Computed values

- CN$_{6}$O (#62): rVV10 cell volume V (32 atoms) 419.2 Å³, volume per atom 13.10 Å³
- BeSnCl$_{4}$ (#31): r2SCAN+rVV10 cell volume 303.8 Å³, number of atoms in the cell 12, volume per atom 25.32 Å³
- ZrV$_{2}$Se$_{6}$ (#162): rev-vdW-DF2 unit-cell volume 193.8 Å³, number of formula units Z 1, volume per atom 21.54 Å³
- Ca$_{2}$CdO$_{3}$ (#71): GGA-PBEsol unit-cell volume (12 atoms) 169.5 Å³
- Ti$_{3}$NiAl$_{6}$ (#38): r²SCAN unit cell volume 304.2 Å³, number of formula units Z 2, volume per atom 15.21 Å³
- orthorhombic LaScO$_{3}$ (#62): MACE-MPA-0 (machine-learned potential) cell volume 270.7 Å³, number of formula units Z 4, volume per atom 13.53 Å³
- IrSb2O5 (Pbcn): r2SCAN+rVV10 cell volume (Z = 4) 452.5 Å³, volume per atom 14.14 Å³
- Mg$_{3}$ZrNi$_{4}$ (#123): r²SCAN unit cell volume (8 atoms) 117.4 Å³, volume per atom 14.67 Å³
- BaMg2SbAs (C2/m): GGA-PBEsol cell volume (Z = 4) 579.1 Å³, volume per atom 28.95 Å³
- VTaC$_{2}$ (#123): GGA-PBE cell volume V 41.13 Å³, number of formula units Z 1, volume per atom 10.28 Å³
- ZrAgSi (#187): DFT-LDA volume of the unit cell 50.38 Å³, number of formula units Z 1
- ordered GeTe$_{0.5}$Se$_{0.5}$ (#160): r²SCAN unit-cell volume (hexagonal axes, 12 atoms) 309.7 Å³, volume per atom 25.81 Å³
- NbP (I41md): AM05 unit cell volume 123.8 Å³, number of atoms in the cell 8
- calcite CaCO$_{3}$ (#167): GGA-PBE unit-cell volume (hexagonal axes, 30 atoms) 380.1 Å³
- LuCdSn (#216): GGA-PBE cell volume 324.2 Å³, number of atoms in the cell 12, volume per atom 27.02 Å³
- trigonal Mg$_{3}$Bi$_{2}$: revTPSS cell volume V (5 atoms) 139.0 Å³
- CuSi$_{23}$O$_{48}$ (#1): r²SCAN unit cell volume (72 atoms) 1691 Å³
- B2 YRh (Pm-3m): MACE-MPA-0 (machine-learned potential) cell volume V (2 atoms) 40.70 Å³
- FeCoPd$_{6}$ (#123): GGA-PBEsol cell volume V (8 atoms) 110.7 Å³, volume per atom 13.84 Å³
- Y$_{2}$Ir$_{4}$InGe$_{3}$ (#115): HSEsol unit cell volume 179.1 Å³, number of formula units Z 1, volume per atom 17.91 Å³
- Sb$_{3}$AlN$_{2}$As$_{2}$ (#156): r2SCAN+SOC unit cell volume 187.6 Å³, number of atoms in the cell 8
- Hf$_{4}$CoCu (#12): GGA-PBE unit-cell volume (Z = 2) 219.2 Å³, volume per atom 18.27 Å³
- TlAsO$_{3}$ (#4): r²SCAN unit cell volume (10 atoms) 186.5 Å³
- Ca$_{2}$YPt$_{3}$ (#65): r²SCAN unit cell volume 503.5 Å³, number of formula units Z 4
- Sc$_{4}$ZrZn (#123): r2SCAN+SOC unit cell volume 135.8 Å³, number of atoms in the cell 6
- Zr4NiRu (I422): r2SCAN+rVV10 cell volume (Z = 2) 229.2 Å³
- Pb$_{2}$AlNbO$_{6}$ (#225): WC volume of the conventional unit cell 480.3 Å³, number of atoms in the cell 40
- C$_{4}$H$_{6}$Cl$_{10}$Ge$_{4}$ (#2): PET-MAD-S 1.6+D3(BJ) (machine-learned potential) unit cell volume 464.4 Å³, number of atoms in the cell 24
- Sc$_{2}$BN$_{3}$ (#186): r²SCAN unit cell volume 143.1 Å³, number of formula units Z 2
- SiSeS (#4): r2SCAN+D3(BJ) unit cell volume (12 atoms) 297.5 Å³
- Pt$_{2}$Ni$_{3}$B$_{2}$ (#12): r2SCAN+rVV10 volume of the unit cell (Z = 2) 145.1 Å³, volume per atom 10.36 Å³
- Cs3NdDy2Te6 (C2/m): r2SCAN+rVV10 conventional cell volume 947.0 Å³, number of atoms in the cell 24, volume per atom 39.46 Å³